Formula; Symmetry; Theory; Remark; Result
Cu4SnSiO8; C2/m, No. 12; SevenNet-0 (machine-learned potential); -; "unit cell volume 305.1 Å³; number of formula units Z 2; volume per atom 10.90 Å³"
WIn2SbO8; Cmmm, No. 65; SevenNet-0 (machine-learned potential); -; unit cell volume (24 atoms) 305.6 Å³
Cs2CuCl4; Pnma, No. 62; revPBE+D3; -; "unit cell volume 952.6 Å³; number of atoms in the cell 28; volume per atom 34.02 Å³"
Nb2VSn; Ama2; AM05; -; "unit cell volume (Z = 4) 275.5 Å³; volume per atom 17.22 Å³"
rock-salt TaC; -; PBEsol; -; unit cell volume (8 atoms) 87.60 Å³
GaPO4; C2221, No. 20; r2SCANh; -; unit cell volume (24 atoms) 336.2 Å³
InGa3BSb5; R3m, No. 160; PBEsol; -; "unit cell volume (hexagonal axes) 824.2 Å³; number of atoms in the cell 30; volume per atom 27.47 Å³"
SrAgTeF; P4/nmm, No. 129; r2SCANh; -; "unit cell volume 181.5 Å³; number of atoms in the cell 8; volume per atom 22.69 Å³"
HfTiPt3; Cmcm, No. 63; PBEsol; -; "unit cell volume 326.5 Å³; number of atoms in the cell 20; volume per atom 16.33 Å³"
Ba2ScNbO6; P4/mmm, No. 123; PBE; -; "unit cell volume 143.5 Å³; number of atoms in the cell 10"
MgCuGa; F-43m, No. 216; r2SCAN; -; "unit cell volume 208.0 Å³; number of atoms in the cell 12"
TiMo2Si6; C222; PBEsol; -; "unit cell volume 241.5 Å³; number of atoms in the cell 18; volume per atom 13.42 Å³"
Na2SiO3; Cmc21, No. 36; PBEsol+D3; -; "unit cell volume (24 atoms) 305.7 Å³; volume per atom 12.74 Å³"
B6P; R-3m; MS2; -; unit cell volume (hexagonal axes, 42 atoms) 362.5 Å³
Y5As4S; I4/m, No. 87; r2SCAN; -; "unit cell volume 479.8 Å³; number of formula units Z 2; volume per atom 23.99 Å³"
NaSrHO; P4/nmm, No. 129; r2SCAN; -; "unit cell volume (8 atoms) 127.6 Å³; volume per atom 15.95 Å³"
CaCu2P2; P-3m1, No. 164; PET-OMAD-S (machine-learned potential); -; unit cell volume (Z = 1) 84.13 Å³
Mn2Rh3Al; Cmmm, No. 65; r2SCAN; -; unit cell volume (Z = 2) 164.8 Å³
Zn2FeBiO6; Cmc21; PBE+U; -; "unit cell volume 477.6 Å³; number of atoms in the cell 40"
SrRhGa6; P4/mmm; PET-MAD-S 1.6 (machine-learned potential); -; "unit cell volume 151.8 Å³; number of atoms in the cell 8"
Li2H; P-3m1; r2SCAN; -; "unit cell volume (3 atoms) 34.51 Å³; volume per atom 11.50 Å³"
PbNb2O6; P-31m, No. 162; PET-MAD-S 1.6 (machine-learned potential); -; "unit cell volume 131.0 Å³; number of atoms in the cell 9"
GdGa3O6; Cm, No. 8; PBEsol; -; unit cell volume (Z = 2) 242.1 Å³
Pd6FeCoAg4; I4/mmm, No. 139; HSE12; not the ground state; unit cell volume (Z = 2) 374.0 Å³
half-Heusler HfNiSn; -; PW91; -; "unit cell volume 228.6 Å³; number of atoms in the cell 12; volume per atom 19.05 Å³"
wurtzite CdO; P63mc, No. 186; r2SCAN; -; "unit cell volume 65.88 Å³; number of atoms in the cell 4; volume per atom 16.47 Å³"
Cs4Si3S3; Fmm2, No. 42; r2SCAN; -; "unit cell volume (40 atoms) 1434 Å³; volume per atom 35.85 Å³"
alpha-NaAlO2; R-3m; PBE; -; unit cell volume (hexagonal axes, 12 atoms) 117.1 Å³
Sr3Zr2O7; Fmm2; HSE06; -; unit cell volume (48 atoms) 713.8 Å³
TiRhNi4; F-43m; HISS; -; unit cell volume (Z = 4) 277.3 Å³
C9H11N3O2S; Cc; r2SCAN+rVV10; -; "unit cell volume 949.5 Å³; number of atoms in the cell 104"
NbIrPb; F-43m, No. 216; PET-OMat-S (machine-learned potential); -; unit cell volume (12 atoms) 253.8 Å³